Calculated properties

Formula & Space group & Theory & Largest magnetic moment from the spin density integrated over an atomic sphere [Bohr magnetons] \\
\hline
hexagonal Al$_{3}$CrLa$_{3}$Ge$_{2}$ & P-62m, no. 189 & r²SCAN & 3.27 \\